Computed values

PET-OMat-S (machine-learned potential) predicts that monoclinic Ni3 P4 Pd1 Zr3 (Pm, no. 6) has a conventional cell volume of 169.5 Å³, a number of atoms in the cell of 11 and a volume per atom of 15.41 Å³.
r2SCAN+D4 predicts that rhombohedral Al1 As6 Ga4 In1 (R3, no. 146) has a unit cell volume (hexagonal axes, Z = 3) of 841.7 Å³.
DFT (r2SCAN) predicts that rhombohedral Cu4 In1 O8 Y3 (R-3m, no. 166) has a unit cell volume (hexagonal axes, 48 atoms) of 719.4 Å³.
DFT (r2SCAN) predicts that monoclinic C1 Ga3 N1 P2 Si1 (Pm, no. 6) has a cell volume (8 atoms) of 120.1 Å³ and a volume per atom of 15.01 Å³.
AM05 predicts that tetragonal Mo3 Ti1 (P4/mmm, no. 123) has a unit cell volume (Z = 1) of 60.65 Å³.
rev-vdW-DF2 predicts that Bi3SbS2TeSe3 (Cm) has a unit cell volume of 569.4 Å³, a number of atoms in the cell of 20 and a volume per atom of 28.47 Å³.
PET-OMAD-S (machine-learned potential) gives tetragonal N2 Ta1 Ti1 (P4/mmm, no. 123) a cell volume V (Z = 1) of 39.73 Å³.
DFT (PBEsol) gives orthorhombic Ca1 O6 Sr1 Ti2 (Pmn2<sub>1</sub>, no. 31) a cell volume V (20 atoms) of 229.3 Å³.